Calculated properties

[r2SCAN+U] Cu2FeO5B [P21/c, #14]: zz component of the Fe electric-field-gradient tensor in its principal axis system = -3.57 ×10²¹ V/m², Fe-site field-gradient asymmetry parameter = 0.76, zz component of the B electric-field-gradient tensor in its principal axis system = 2.59 ×10²¹ V/m², B-site field-gradient asymmetry parameter = 0.05, magnitude of CQ(B) = 2.54 MHz, B NQR frequency ν_NQR (highest line) = 1.27 MHz
[r2SCAN+rVV10] C12H15O2S4Sb [P-1, #2]: zz component of the Sb electric-field-gradient tensor in its principal axis system = -45.8 ×10²¹ V/m², Sb-site field-gradient asymmetry parameter = 0.29, magnitude of CQ(Sb) = 602 MHz, Sb NQR frequency ν_NQR (highest line) = 178 MHz
[r2SCAN] Al3Cu2NiScY2 [Amm2, #38]: zz component of the Y electric-field-gradient tensor in its principal axis system = 1.66 ×10²¹ V/m², Y-site field-gradient asymmetry parameter = 0.40, zz component of the Sc electric-field-gradient tensor in its principal axis system = -0.80 ×10²¹ V/m², Sc-site field-gradient asymmetry parameter = 0.64, magnitude of CQ(Sc) = 4.27 MHz, Sc NQR frequency ν_NQR (highest line) = 0.875 MHz
[r2SCAN+U] Mn(NO3)2 [Pa-3]: zz component of the Mn electric-field-gradient tensor in its principal axis system = -2.22 ×10²¹ V/m², Mn-site field-gradient asymmetry parameter = 0.00, magnitude of CQ(Mn) = 17.7 MHz, Mn NQR frequency ν_NQR (highest line) = 5.30 MHz, zz component of the N electric-field-gradient tensor in its principal axis system = -0.72 ×10²¹ V/m², N-site field-gradient asymmetry parameter = 0.00
[r2SCAN] LiSnO5As [C2/c, #15]: zz component of the As electric-field-gradient tensor in its principal axis system = -1.99 ×10²¹ V/m², As-site field-gradient asymmetry parameter = 0.95, magnitude of CQ(As) = 14.9 MHz, As NQR frequency ν_NQR (highest line) = 8.53 MHz
[r2SCAN] CaBa2O2Cl2 [I4/mmm, #139]: zz component of the Cl electric-field-gradient tensor in its principal axis system = 0.34 ×10²¹ V/m², Cl-site field-gradient asymmetry parameter = 0.00, magnitude of CQ(Cl) = 0.668 MHz, Cl NQR frequency ν_NQR (highest line) = 0.334 MHz
[r2SCAN] PtMg2Sr2 [C2/c, #15]: zz component of the Sr electric-field-gradient tensor in its principal axis system = 3.02 ×10²¹ V/m², Sr-site field-gradient asymmetry parameter = 0.68, magnitude of CQ(Sr) = 22.3 MHz, Sr NQR frequency ν_NQR (highest line) = 3.57 MHz, zz component of the Mg electric-field-gradient tensor in its principal axis system = 1.67 ×10²¹ V/m², Mg-site field-gradient asymmetry parameter = 0.53
[r2SCAN] PdBiAgF6 [P42nm, #102]: zz component of the Ag electric-field-gradient tensor in its principal axis system = 4.25 ×10²¹ V/m², Ag-site field-gradient asymmetry parameter = 0.79, zz component of the Bi electric-field-gradient tensor in its principal axis system = 8.65 ×10²¹ V/m², Bi-site field-gradient asymmetry parameter = 0.97, magnitude of CQ(Bi) = 88.2 MHz, Bi NQR frequency ν_NQR (highest line) = 13.5 MHz
[r2SCAN] AgMgF3 [R-3]: zz component of the F electric-field-gradient tensor in its principal axis system = -2.93 ×10²¹ V/m², F-site field-gradient asymmetry parameter = 0.57
[r2SCAN] Lu2ZnS4 [Pnma]: zz component of the Zn electric-field-gradient tensor in its principal axis system = -1.43 ×10²¹ V/m², Zn-site field-gradient asymmetry parameter = 0.81, magnitude of CQ(Zn) = 4.23 MHz, Zn NQR frequency ν_NQR (highest line) = 1.16 MHz
[r2SCAN] CoPaLi2H8 [P2/m, #10]: zz component of the Li electric-field-gradient tensor in its principal axis system = 0.06 ×10²¹ V/m², Li-site field-gradient asymmetry parameter = 0.40, magnitude of CQ(Li) = 0.061 MHz, Li NQR frequency ν_NQR (highest line) = 0.031 MHz, zz component of the Co electric-field-gradient tensor in its principal axis system = 4.88 ×10²¹ V/m², Co-site field-gradient asymmetry parameter = 0.02
[r2SCAN+U] FeLiSe4O10 [Pnc2, #30]: zz component of the Li electric-field-gradient tensor in its principal axis system = -0.042 ×10²¹ V/m², Li-site field-gradient asymmetry parameter = 0.86, magnitude of CQ(Li) = 0.040 MHz, Li NQR frequency ν_NQR (highest line) = 0.023 MHz, zz component of the Fe electric-field-gradient tensor in its principal axis system = -3.38 ×10²¹ V/m², Fe-site field-gradient asymmetry parameter = 0.33
[r2SCAN] Sr3Ga2GeSi [Imm2]: zz component of the Ge electric-field-gradient tensor in its principal axis system = -4.83 ×10²¹ V/m², Ge-site field-gradient asymmetry parameter = 0.67, magnitude of CQ(Ge) = 22.9 MHz, Ge NQR frequency ν_NQR (highest line) = 3.67 MHz, zz component of the Si electric-field-gradient tensor in its principal axis system = -1.77 ×10²¹ V/m², Si-site field-gradient asymmetry parameter = 0.88
[r2SCAN+U] Mn2OF3 [Cmcm, #63]: zz component of the O electric-field-gradient tensor in its principal axis system = -9.68 ×10²¹ V/m², O-site field-gradient asymmetry parameter = 0.12, magnitude of CQ(O) = 5.99 MHz, O NQR frequency ν_NQR (highest line) = 1.79 MHz
[r2SCAN] Co4Ni2Ir3 [C2/m]: zz component of the Ni electric-field-gradient tensor in its principal axis system = 1.06 ×10²¹ V/m², magnitude of CQ(Ni) = 4.14 MHz, Ni NQR frequency ν_NQR (highest line) = 2.10 MHz
[r2SCAN] PdPt4 [Immm]: zz component of the Pd electric-field-gradient tensor in its principal axis system = -1.10 ×10²¹ V/m², magnitude of CQ(Pd) = 17.5 MHz, Pd NQR frequency ν_NQR (highest line) = 5.24 MHz